Compound, Space group, Method, Result
PbFeNpO6, P-31c, HSE, theoretical band gap E_g 2.00 eV
Mo2NF3, Amm2, r2SCAN+U, formation energy from the elements -1.65 eV atom⁻¹